{"formula": "EuNi2In2", "sg": "C2/m, #12", "xc": "PET-OMat-S (machine-learned potential)", "unit-cell volume (Z = 2) [Å³]": 208.4}
{"formula": "PdFeZn2", "sg": "P4/mmm, #123", "xc": "SevenNet-0 (machine-learned potential)", "remark": "doubtful: it relaxed to a cell whose proportions differ from the given one's by over 8%", "unit-cell volume [Å³]": 55.23, "number of formula units Z": 1, "volume per atom [Å³]": 13.81}
{"formula": "NaBeP", "sg": "P6_3/mmc, #194", "xc": "PET-MAD-S 1.6 (machine-learned potential)", "unit-cell volume (Z = 2) [Å³]": 102.3, "volume per atom [Å³]": 17.05}
{"formula": "TiMo", "sg": "Cmm2, #35", "xc": "DFT (r2SCAN)", "unit-cell volume [Å³]": 193.1, "number of atoms in the cell": 12, "volume per atom [Å³]": 16.09}
{"formula": "Mg3In2F8", "sg": "C2/m, #12", "xc": "r²SCAN+rVV10", "unit-cell volume [Å³]": 420.7, "number of atoms in the cell": 26, "volume per atom [Å³]": 16.18}
{"formula": "MgNbVO2F8", "sg": "Cm, #8", "xc": "DFT-LDA", "unit-cell volume [Å³]": 362.6, "number of atoms in the cell": 26, "volume per atom [Å³]": 13.95}
{"formula": "K2TlBr3", "sg": "Immm, #71", "xc": "SevenNet-0 (machine-learned potential)", "unit-cell volume [Å³]": 456.2, "number of atoms in the cell": 12}
{"formula": "FeNiAg2", "sg": "P4mm, #99", "xc": "DFT (PBEsol)", "unit-cell volume (4 atoms) [Å³]": 55.33}